With r²SCAN, we obtain for Rb₂Mo(O₂)₄ in #14 a total spin moment of 0.00 μB per formula unit. With PBEsol+SOC, we obtain for BeMnTe₂ in #122 (remark: not the ground state) a net moment of 5.00 μB/formula unit. With PBE, we obtain for CoIr in #166 (remark: not the ground state) a total spin moment per formula unit of 1.46 μB. With r²SCAN, we obtain for Ag₆CrCl₁₂ in #148 (remark: the magnetic order is undecided) a magnetic moment per formula unit of 2.75 μB. With r²SCAN+rVV10, we obtain for Na₃Ga₃SiSe₈ in #89 a magnetic moment of 0.00 μB/formula unit. With r²SCAN+rVV10, we obtain for BaMnSbF in #129 a magnetic moment per formula unit of 0.00 μB. Calculations on NiPd₅ in #189 with PBEsol (remark: doubtful: two programs disagree under PBEsol) yield a magnetic moment of 2.66 μB/formula unit. With WC, we obtain for Pb₂TiMnO₆ in #123 (remark: another spin order may be lower) a total spin moment per formula unit of 3.01 μB. With r²SCAN, we obtain for AgSnGeO₅ in #15 a magnetic moment of 0.00 μB per formula unit. With r²SCAN, we obtain for LuScSbTe in #51 a total magnetic moment of 0.00 μB per formula unit. With r²SCAN, we obtain for Sc₂Zr in #12 (remark: the magnetic order is undecided) a total magnetic moment of 0.60 μB/formula unit. Calculations on Ba3Lu4O9 in R32 with PBE yield a net moment per formula unit of 0.00 μB. Calculations on Fe₄Co₂PtNi₃ in #38 with PBEsol (remark: another spin order may be lower) yield a magnetic moment of 15.69 μB per formula unit. With PBE, we obtain for Sc₄Zr₂Ni₂In in #71 a net magnetic moment of 0.00 μB per formula unit. With r²SCAN, we obtain for BaFe₂H₆ in #191 (remark: the magnetic order is undecided) a magnetic moment of 0.00 μB per formula unit. Calculations on NiCu₆Sn in #194 with r²SCAN yield a magnetic moment of 0.00 μB/formula unit.